| Formula | Space group | Theory | Unit cell volume [Å³] | Number of formula units Z |
|---|---|---|---|---|
| GeTi3O8 | Cmmm | MACE-MPA-0 (machine-learned potential) | 250.3 | 2 |